Calculated properties

* cubic Sc₃Mg (space group #221): PBE total magnetic moment per atom 0.0 μB per atom
* monoclinic sodium yttrium bromide (space group #14): r2SCAN+rVV10 total magnetic moment per atom 0.0 μB per atom
* CaNiV2O5 (space group C2221): r2SCAN+U total magnetic moment per atom 0.0 μB per atom
* rhombohedral BaNi(BO₃)₂ (space group #148): r2SCAN+U total magnetic moment per atom 0.0 μB per atom
* tetragonal LaUIr₂Si₆ (space group #99): PBE total magnetic moment per atom 0.2 μB per atom
* Fe2TiSi (space group Fm-3m): r2SCAN total magnetic moment per atom 0.0 μB per atom
* monoclinic Pt₅P₂ (space group #15): r2SCAN total magnetic moment per atom 0.0 μB per atom
* rutile osmium dioxide: PBEsol total magnetic moment per atom 0.0 μB per atom
* monoclinic Sr₂NiRhO₆ (space group #14): r2SCAN total magnetic moment per atom 0.0 μB per atom
* LiIrAl2 (space group Fm-3m): r2SCAN total magnetic moment per atom 0.0 μB per atom
* hexagonal Ca₂MgAl₃ (space group #194): r2SCAN total magnetic moment per atom 0.0 μB per atom
* ThFe5 (space group P6/mmm): PBE total magnetic moment per atom 1.7 μB per atom